Simulation summary

compound, symmetry, functional, result
Co₅Ni₂Cu, #156, EAM (force field), unit cell volume (8 atoms) 89.43 Å³
TaCr₂Ga, #123, r2SCAN, conventional cell volume 57.55 Å³; number of atoms in the cell 4; volume per atom 14.39 Å³
Cs₄CrSe₄, #137, r2SCAN+rVV10, conventional cell volume (Z = 2) 713.0 Å³
TiTa, #59, PBEsol, cell volume V 136.8 Å³; number of atoms in the cell 8; volume per atom 17.10 Å³
RbNa2CuO2, I4/mmm, r2SCAN+rVV10, cell volume 198.6 Å³; number of atoms in the cell 12; volume per atom 16.55 Å³
Si2GeO6, C2, MACE-MPA-0 (machine-learned potential), conventional cell volume (18 atoms) 244.9 Å³
HfFeAuSi₂, #119, PET-OMat-S (machine-learned potential), cell volume V 152.5 Å³; number of atoms in the cell 10
Pd3PtAu6, P21/m, r2SCAN, unit cell volume (Z = 2) 329.0 Å³